r2SCAN predicts that MgAg₃Au₄ in I4/mmm has a permittivity at 633 nm (ε1) of -15 and a permittivity at 633 nm (ε2) of 6.0.

r2SCAN gives Cu₅Au₇Sn in Imm2 a permittivity at 633 nm (ε1) of -13 and a permittivity at 633 nm (ε2) of 14.

r2SCAN gives Ni₈BP₂ in C2/m a permittivity at 633 nm (ε1) of -1.1 and a permittivity at 633 nm (ε2) of 18.

r2SCAN+rVV10 predicts that BaCu₂BiSb in P4/nmm has a permittivity at 633 nm (ε1) of 9.7 and a permittivity at 633 nm (ε2) of 9.8.

r2SCAN predicts that Ba₂Au₇In in P4̄m2 has a permittivity at 633 nm (ε1) of -8.1 and a permittivity at 633 nm (ε2) of 11.

r2SCAN gives Rh₂PdSn₂ in P4/mbm a permittivity at 633 nm (ε1) of 0.29 and a permittivity at 633 nm (ε2) of 13.

r2SCAN predicts that Ni2ZnGa2 in P4/mbm has a permittivity at 633 nm (ε1) of -4.0 and a permittivity at 633 nm (ε2) of 28.

r2SCAN predicts that CaYRh₂Zn in Imm2 has a permittivity at 633 nm (ε1) of -0.05 and a permittivity at 633 nm (ε2) of 16.

r2SCAN gives Ag₃ZnGa₇ in C2/m a permittivity at 633 nm (ε1) of -26 and a permittivity at 633 nm (ε2) of 28.

r2SCAN gives Ca₃IrIn₃Sn₂ in P6̄2m a permittivity at 633 nm (ε1) of 1.2 and a permittivity at 633 nm (ε2) of 22.

r2SCAN predicts that Ta2CrB2 in P4/mbm has a permittivity at 633 nm (ε1) of 4.0 and a permittivity at 633 nm (ε2) of 23.

r2SCAN gives Ca₃AgSi₃ in C2/m a permittivity at 633 nm (ε1) of 11 and a permittivity at 633 nm (ε2) of 13.

r2SCAN predicts that Pd₈GeSb₂ in C2/m has a permittivity at 633 nm (ε1) of -5.4 and a permittivity at 633 nm (ε2) of 17.

r2SCAN predicts that FeNi₂Ir in P4/mmm has a permittivity at 633 nm (ε1) of -7.2 and a permittivity at 633 nm (ε2) of 36.

r2SCAN predicts that Ba₂RhAu₃In₄ in P4̄m2 has a permittivity at 633 nm (ε1) of -10 and a permittivity at 633 nm (ε2) of 15.

r2SCAN predicts that Ti2NbIr in Fm-3m has a permittivity at 633 nm (ε1) of 2.7 and a permittivity at 633 nm (ε2) of 22.

r2SCAN predicts that NbRh6In5 in Cmmm has a permittivity at 633 nm (ε1) of 7.6 and a permittivity at 633 nm (ε2) of 27.

r2SCAN predicts that MoRh4Ir in Cmmm has a permittivity at 633 nm (ε1) of -26 and a permittivity at 633 nm (ε2) of 49.

r2SCAN predicts that HfZr₃Al₈ in P3m1 has a permittivity at 633 nm (ε1) of 4.6 and a permittivity at 633 nm (ε2) of 25.

r2SCAN predicts that La2Ni2Ge in Immm has a permittivity at 633 nm (ε1) of 4.4 and a permittivity at 633 nm (ε2) of 22.

r2SCAN gives zirconium trialuminide in Pmmn a permittivity at 633 nm (ε1) of 9.2 and a permittivity at 633 nm (ε2) of 24.

r2SCAN predicts that HfZr₂Se₄ in C2/m has a permittivity at 633 nm (ε1) of 2.4 and a permittivity at 633 nm (ε2) of 5.5.

r2SCAN predicts that CaNi₅ in P6/mmm has a permittivity at 633 nm (ε1) of -8.3 and a permittivity at 633 nm (ε2) of 20.